Computed values

| formula | space group | method | result |
|---|---|---|---|
| Ga2ScAlO6 | C2/m | CAM-B3LYP | volume of the unit cell 202.4 Å³; number of atoms in the cell 20 |
| ThRu2Ge2 | I4/mmm | r2SCAN | volume of the unit cell (10 atoms) 182.2 Å³; volume per atom 18.22 Å³ |
| TaVC2 | R-3m | PET-MAD-S 1.6 (machine-learned potential) | volume of the unit cell (hexagonal axes) 120.5 Å³; number of atoms in the cell 12 |
| indium monotelluride | #160 | MACE-MPA-0+D3(BJ) (machine-learned potential) | volume of the unit cell (hexagonal axes, 12 atoms) 422.7 Å³ |
| Ir3Ta7Y2B8 | #47 | PBE | volume of the unit cell (20 atoms) 259.8 Å³ |
| Ir6Nb2B | #225 | r2SCAN | volume of the unit cell 508.7 Å³; number of formula units Z 4; volume per atom 14.13 Å³ |
| AlGaO3 | #8 | SevenNet-0+D3(BJ) (machine-learned potential) | volume of the unit cell (20 atoms) 201.4 Å³; volume per atom 10.07 Å³ |
| LiGaSeS | Cm | PET-OMAD-S (machine-learned potential) | volume of the unit cell (Z = 4) 339.4 Å³ |
| Pd5Cu4Rb6S12 | #12 | r2SCAN+rVV10 | volume of the unit cell (54 atoms) 1276 Å³; volume per atom 23.63 Å³ |
| La3AlSi2 | Pnma | r2SCAN+rVV10 | volume of the unit cell 642.5 Å³; number of atoms in the cell 24 |
| Ga3Ta | #139 | LDA | volume of the unit cell 120.8 Å³; number of formula units Z 2 |
| TiCr2 | Fd-3m | MS2 | volume of the unit cell (24 atoms) 316.6 Å³ |